First-principles data

Calculations on ZnInGeAs3 (Cm) (+3% biaxial strain in the (001) plane) with optB88-vdW yield a D(E) averaged from about 0.2 eV below to about 0.2 eV above EF of 0.049 states/eV per atom.

With r2SCAN meta-GGA, we obtain for Ti7Ga3 (C2/m) (remark: metallic, and in good metals electrons carry most of the heat) a bulk modulus divided by modulus of rigidity of 2.16, a longitudinal sound velocity vL of 5.67 km s⁻¹, a transverse sound velocity of 3.03 km s⁻¹, a mean sound velocity vm of 3.39 km s⁻¹, a Debye temperature θD of 398 K and a theoretical minimum κL of 1.0 W m⁻¹ K⁻¹.

With DFT (PBEsol), we obtain for Cr5Ru3 (Cmmm) a density ρ of 9.534 g/cm3, an avg. NN distance rNN of 2.463 Å, an a-axis lattice constant of 6.210 Å, a lattice constant b of 7.907 Å, a c-axis length of 3.995 Å and a mean distance between the ruthenium site and the 14 closest atoms of 2.690 Å.

With r2SCAN meta-GGA, we obtain for MnNi5Rh2 (Pbam) a Mn 3d orbital occupancy per atom of 5.6, a mean energy of the filled manganese 3d states measured from the Fermi level of -2.55 eV, a Ni 3d orbital occupancy per atom of 8.7, a mean energy of the filled nickel 3d states measured from the Fermi level of -2.15 eV, a Rh 4d orbital occupancy per atom of 8.4 and a mean energy of the filled rhodium 4d states measured from the Fermi level of -2.83 eV.

With HSE06 hybrid DFT, we obtain for cubic lithium sulfide an electronic part of the relative permittivity (εel) of 3.64, a refractive index of 1.91, a birefringence Δn of 0.000, an electronic zero-frequency reflectivity R(0) of 0.098 and an electronic part of the polarisability (αel) of 5.15 Å³ per formula unit.

Calculations on C14H14BrN (P-1) with r2SCAN + SOC yield a valence-band spin splitting Δv of 0.00 meV, a coefficient α of the SOC-induced valence-band spin splitting of 0.00 eV Å, a spin-splitting energy ΔE (CB) of 0.00 meV and a spin-splitting strength α in the conduction band of 0.00 eV Å.

With r2SCAN+U, we obtain for BaFe4O7 (P63/m) a bulk modulus of 134 GPa.

With r2SCAN meta-GGA, we obtain for HfMnRh4Zn2 (P4/mmm) a ⟨q_Bader⟩(Hf) of 1.74 e, a ⟨q_Bader⟩(Mn) of 0.86 e, a ⟨q_Bader⟩(Rh) of -0.81 e and a ⟨q_Bader⟩(Zn) of 0.33 e.